Simulation summary

According to DFT (r2SCAN), CoMn₂Sn [Imm2, no. 44] (600 K) (remark: metallic, and in good metals electrons carry most of the heat; the lattice part leaves out scattering by electrons, so may be too high) has a phonon thermal conductivity of 2.0 W/mK, a lattice contribution to thermal conductivity in the isotopically pure limit of 2.0 W/mK, a lattice thermal conductivity at a grain size of 100 nm of 1.8 W/mK, a phonon thermal diffusivity Dph of 0.75 mm²/s, a constant-volume heat capacity of 2.71 MJ/(m³ K) and a heat-capacity-weighted anharmonic linewidth (% of frequency) of 4.9.

At the r2SCAN+U level, Ga₂MgMnO₆ [R3, no. 146] (600 K) shows a κL,a of 5.5 W/mK, a lattice contribution to the b-axis thermal conductivity of 5.5 W/mK and a lattice thermal conductivity along [001] of 5.6 W/mK.

According to r2SCAN+rVV10, AsIn₂P [I-42d, no. 122] (600 K) has a κL,a of 13 W/mK, a lattice contribution to the b-axis thermal conductivity of 13 W/mK and a lattice thermal conductivity along [001] of 12 W/mK.

According to r2SCAN+U, MgNiO₄Pd [Imma, no. 74] (300 K) has a κL,a of 31 W/mK, a lattice contribution to the b-axis thermal conductivity of 43 W/mK and a lattice thermal conductivity along [001] of 31 W/mK.

At the r2SCAN+rVV10 level, HgSe₂Zn [Pmn2₁, no. 31] (300 K) shows a κL,a of 1.4 W/mK, a lattice contribution to the b-axis thermal conductivity of 0.61 W/mK and a lattice thermal conductivity along [001] of 0.99 W/mK.

At the DFT (r2SCAN) level, Ag2MnInS4 [I-4] (at 300 K) (remark: metallic, and in good metals electrons carry most of the heat; the lattice part leaves out scattering by electrons, so may be too high) shows a κL,a of 1.7 W/mK, a lattice contribution to the b-axis thermal conductivity of 1.7 W/mK and a lattice thermal conductivity along [001] of 1.7 W/mK.

At the r2SCAN+rVV10 level, BaAgScTe3 [Cmcm] (at 300 K) shows a κL,a of 1.8 W/mK, a lattice contribution to the b-axis thermal conductivity of 0.94 W/mK and a lattice thermal conductivity along [001] of 1.1 W/mK.

According to r2SCAN+rVV10, sulphotsumoite (Bi₃STe₂) (300 K) has a phonon thermal conductivity of 1.0 W/mK, a lattice contribution to thermal conductivity in the isotopically pure limit of 1.0 W/mK, a lattice thermal conductivity at a grain size of 100 nm of 0.87 W/mK, a phonon thermal diffusivity Dph of 0.82 mm²/s, a constant-volume heat capacity of 1.25 MJ/(m³ K) and a heat-capacity-weighted anharmonic linewidth (% of frequency) of 3.5.

According to r2SCAN+rVV10, Br₅Eu₂Rb [I4/mcm, no. 140] (300 K) has a phonon thermal conductivity of 0.68 W/mK, a lattice contribution to thermal conductivity in the isotopically pure limit of 0.68 W/mK, a lattice thermal conductivity at a grain size of 100 nm of 0.60 W/mK, a phonon thermal diffusivity Dph of 0.52 mm²/s, a constant-volume heat capacity of 1.30 MJ/(m³ K) and a heat-capacity-weighted anharmonic linewidth (% of frequency) of 4.3.

According to DFT (r2SCAN), As₃Ca₃Y [P2₁3, no. 198] (600 K) has a phonon thermal conductivity of 1.3 W/mK, a lattice contribution to thermal conductivity in the isotopically pure limit of 1.3 W/mK, a lattice thermal conductivity at a grain size of 100 nm of 1.2 W/mK, a phonon thermal diffusivity Dph of 0.78 mm²/s, a constant-volume heat capacity of 1.64 MJ/(m³ K) and a heat-capacity-weighted anharmonic linewidth (% of frequency) of 3.0.

At the DFT (r2SCAN) level, O₄SiSm₂Te [Pbcm, no. 57] (600 K) shows a κL,a of 1.5 W/mK, a lattice contribution to the b-axis thermal conductivity of 1.8 W/mK and a lattice thermal conductivity along [001] of 1.2 W/mK.

At the r2SCAN+rVV10 level, CsPr2Ag3Te5 [Cmcm] (at 300 K) shows a κL,a of 0.97 W/mK, a lattice contribution to the b-axis thermal conductivity of 0.56 W/mK and a lattice thermal conductivity along [001] of 0.69 W/mK.